At the DFT (r2SCAN) level, O-form phosphorus pentoxide (at 300 K) shows a C_V per unit volume of 1.95 MJ/(m³ K).